crystal; space group; theory; remark; result
FeCo; R-3m; r²SCAN; -; net magnetic moment 4.73 μB/formula unit
KLuO2; R-3m; r²SCAN; -; magnetic moment per formula unit 0.00 μB
NaTlO2; R-3m; PBE; -; magnetic moment 0.00 μB per formula unit
Mg₂MoO₄; P4₁22; r2SCAN+U; -; total magnetization per formula unit 0.00 μB
Sr₂NiO₂ClI; I4mm; OFR2; another spin order may be lower; total magnetization per formula unit 1.14 μB
Zn₂AlO₂N; Cmc2₁; r2SCANh; -; net magnetic moment 0.00 μB per formula unit
Na₃Fe₂O₄; Cmcm; r²SCAN; another spin order may be lower; total spin moment per formula unit 1.00 μB
V₃PdAu₂; Pmmn; r²SCAN; the magnetic order is undecided; total spin moment 0.00 μB per formula unit